* Ta2W4Nb (space group R-3m): HSE06 (remark: doubtful: the average over energy may be far from the value at the Fermi level itself, and can even change the other way) density of states within about 0.2 eV of the Fermi level 0.544 states/eV per atom
* Pt<sub>2</sub>Si<sub>3</sub> (space group P6<sub>3</sub>/mmc, No. 194), +0.5% [11-20] uniaxial strain: AM05 density of states within about 0.2 eV of the Fermi level 0.294 states/eV per atom
* Nb4W (space group I4/m), -0.75% biaxial strain in the (001) plane: r²SCAN density of states within about 0.2 eV of the Fermi level 1.103 states/eV per atom, energy relative to the unstrained cell 1.326 meV/atom, mean in-plane stress, positive in tension -1.938 GPa
* BaMg<sub>2</sub>Ag<sub>2</sub>Ga<sub>2</sub>(10-11) surface (space group R-3m, No. 166), 11.6-Å-thick slab: PBEsol (remark: doubtful) density of states within about 0.2 eV of the Fermi level 0.464 states/eV per atom
* Mn<sub>4</sub>NiC<sub>2</sub>As (space group P-6m2, No. 187), biaxial ε<sub>∥</sub> = +0.8%, (11-20) plane: HSE06 density of states within about 0.2 eV of the Fermi level 0.382 states/eV per atom, spin polarisation near the Fermi level -19.02 %, largest spin moment on one atom 2.846 μB
* Ag<sub>5</sub>Cu<sub>3</sub> (space group I4mm, No. 107), -1% [100] uniaxial strain: PBEsol density of states within about 0.2 eV of the Fermi level 0.253 states/eV per atom, energy relative to the unstrained cell 0.307 meV/atom, uniaxial stress, positive in tension -0.790 GPa
* SrMg<sub>6</sub>La<sub>5</sub>, thin film exposing the (001) face, ~8 Å slab cut parallel to {110} of the cubic parent structure, with Lu occupying the outermost La sites: r²SCAN (remark: doubtful) density of states within about 0.2 eV of the Fermi level 1.050 states/eV per atom
* TiVMoCu (space group F-43m, No. 216): M06-SX density of states within about 0.2 eV of the Fermi level 0.615 states/eV per atom, mean Fermi velocity 5.219 10⁵ m/s
* PtFePdNi (space group P2/m, No. 10): WC density of states within about 0.2 eV of the Fermi level 0.978 states/eV per atom, mean Fermi velocity 3.058 10⁵ m/s, spin polarisation near the Fermi level -62.07 %, largest spin moment on one atom 3.044 μB
* Lu2SbTe (space group R3m): LDA (VWN) density of states within about 0.2 eV of the Fermi level 0.588 states/eV per atom, mean Fermi velocity 3.595 10⁵ m/s
* UNi2 (space group Cmcm): r²SCAN density of states within about 0.2 eV of the Fermi level 1.313 states/eV per atom
* Y2ZrAg3 (space group P-3m1), on the lattice of Y2ZrRh3: BLYP density of states within about 0.2 eV of the Fermi level 1.077 states/eV per atom
* LiRh<sub>2</sub>Ga (space group Fm-3m, No. 225): PBEsol+SOC density of states within about 0.2 eV of the Fermi level 0.772 states/eV per atom, mean Fermi velocity 4.912 10⁵ m/s
* TiMoSi (space group P-62m, No. 189): r2SCAN-L density of states within about 0.2 eV of the Fermi level 0.916 states/eV per atom
* ordered Ta<sub>0.5</sub>Nb<sub>0.5</sub>N (space group P-3m1, No. 164): PBEsol density of states within about 0.2 eV of the Fermi level 0.277 states/eV per atom, mean Fermi velocity 4.336 10⁵ m/s
* Co5Al4Ge (space group P4/mmm), -0.5% uniaxial strain along [001]: PBEsol density of states within about 0.2 eV of the Fermi level 0.537 states/eV per atom, spin polarisation near the Fermi level 27.29 %, largest spin moment on one atom 0.539 μB, energy relative to the unstrained cell 0.248 meV/atom, uniaxial stress, positive in tension -0.826 GPa
* NbPt<sub>8</sub> (space group I4/mmm, No. 139): r²SCAN density of states within about 0.2 eV of the Fermi level 0.847 states/eV per atom
* AuNiS<sub>2</sub> (space group R-3m, No. 166): LDA density of states within about 0.2 eV of the Fermi level 0.599 states/eV per atom, mean Fermi velocity 3.943 10⁵ m/s
* Ag<sub>3</sub>Al<sub>5</sub> (space group Cmm2, No. 35): HSE06 density of states within about 0.2 eV of the Fermi level 0.310 states/eV per atom
* CrB<sub>3</sub> (space group R-3m, No. 166), keeping the WB<sub>3</sub> lattice: r²SCAN (remark: doubtful: the average over energy may be far from the value at the Fermi level itself, and can even change the other way) density of states within about 0.2 eV of the Fermi level 0.421 states/eV per atom
* TiIrRhPb (space group I-4m2): PBEsol density of states within about 0.2 eV of the Fermi level 0.485 states/eV per atom, mean Fermi velocity 2.542 10⁵ m/s, shear modulus (Hill average) 73.80 GPa, Young's modulus (Hill average) 197.7 GPa, elastic constant C11 262.0 GPa, elastic constant C12 182.4 GPa
* Ni<sub>2</sub>CuAl<sub>4</sub> (space group I4/mmm, No. 139), keeping the Ni<sub>2</sub>CuZn<sub>4</sub> lattice: PBEsol density of states within about 0.2 eV of the Fermi level 0.342 states/eV per atom, largest spin moment on one atom 0.000 μB
* V<sub>2</sub>CSb (space group P6<sub>3</sub>/mmc, No. 194), biaxial ε<sub>∥</sub> = +3%, (0001) plane: PBEsol density of states within about 0.2 eV of the Fermi level 0.965 states/eV per atom, energy relative to the unstrained cell 21.60 meV/atom, mean in-plane stress, positive in tension 8.779 GPa
* Ir<sub>7</sub>Ga (space group Fm-3m, No. 225): LDA density of states within about 0.2 eV of the Fermi level 0.831 states/eV per atom
* Ga<sub>2</sub>Al<sub>2</sub>NSb<sub>3</sub> (space group Cm, No. 8): SCAN+rVV10 density of states within about 0.2 eV of the Fermi level 0.143 states/eV per atom
* YMoPb (space group P4/nmm, No. 129): r2SCAN+rVV10 density of states within about 0.2 eV of the Fermi level 1.001 states/eV per atom
* YNb<sub>2</sub>Al<sub>4</sub> (space group I4/mmm, No. 139): HSE06 density of states within about 0.2 eV of the Fermi level 0.377 states/eV per atom
* TiAu<sub>2</sub>Cd (space group Fm-3m, No. 225): rev-vdW-DF2 density of states within about 0.2 eV of the Fermi level 0.580 states/eV per atom, mean Fermi velocity 4.637 10⁵ m/s
* Sr<sub>2</sub>Mg<sub>2</sub>PdPtSi<sub>4</sub> (space group C222, No. 21), biaxial ε<sub>∥</sub> = +0.75%, (100) plane: PBEsol density of states within about 0.2 eV of the Fermi level 0.323 states/eV per atom, energy relative to the unstrained cell 1.115 meV/atom, mean in-plane stress, positive in tension 1.312 GPa
* NiCuSn (space group Imma), at 4.5 GPa: v2-sregTM density of states within about 0.2 eV of the Fermi level 0.541 states/eV per atom
* CaCu<sub>2</sub>Al (space group R-3m, No. 166): WC density of states within about 0.2 eV of the Fermi level 0.444 states/eV per atom, mean Fermi velocity 7.346 10⁵ m/s
* MgSc4Ag5 (space group P4/mmm), (110) surface, 9.4 Å film: HSEsol density of states within about 0.2 eV of the Fermi level 0.665 states/eV per atom